Simulation summary

Q: What does r²SCAN+rVV10 give for LiBaPuTe3 (space group Cmcm, #63)?
A: The mean Bader charge (Li) is 0.87 e, the mean Bader charge (Ba) is 1.43 e, the mean Bader charge (Pu) is 1.59 e and the mean Bader charge (Te) is -1.30 e.

Task: estimate the r²SCAN+rVV10 result for AgPb4O4Cl(0 0 1) (space group P4/n, #85) (top layer half a plane of Cl, then 4 Pb).
Answer: tensile surface stress averaged over directions 0.2 N/m

Q: What does DFT (r2SCAN) give for NaMgP (space group P4/nmm, #129)?
A: The bulk over shear modulus is 1.63, the longitudinal sound speed is 6.03 km/s, the transverse sound speed is 3.50 km/s, the mean sound speed is 3.89 km/s, the Debye temperature is 417 K and the minimum lattice thermal conductivity is 0.94 W/(m K).

Q: What does DFT (r2SCAN) give for ScCoRuIn (space group F-43m, #216)?
A: The plasma frequency is 2.81 eV, the rms Fermi velocity is 2.51 ×10⁵ m/s and the resistivity times mean free path is 17.7 ×10⁻¹⁶ Ω m².

Task: estimate the DFT (r2SCAN) result for MgPt2Si (space group Cmcm, #63).
Answer: resistivity times mean free path along worst axis 27.3 ×10⁻¹⁶ Ω m²

Q: What does r²SCAN+rVV10 shifted to the HSE06 gap give for Tl4Pm3YS8 (space group R-3m, #166) (remark: 4f levels left out)?
A: The calculated onset above band gap is 0.92 eV, the onset of direct absorption at 10 per μm is 3.78 eV, the direct absorption at 589 nm is 0.00 per μm and the efficiency of an ideal solar cell 0.5 μm thick by direct absorption is 3.0 %.

Task: estimate the DFT (r2SCAN) result for Co3InSnS2 (space group R-3m).
Answer: quadrupole coupling size (In) 467 MHz, highest NQR line (In) 77.8 MHz, field gradient Vzz (Sn) -30.1 ×10²¹ V/m², field gradient's asymmetry (Sn) 0.00, field gradient Vzz (S) -6.15 ×10²¹ V/m² and field gradient's asymmetry (S) 0.00

Q: What does DFT (r2SCAN) give for Ta5B2P (space group I4/mcm)?
A: The formation energy is -0.8 eV per atom.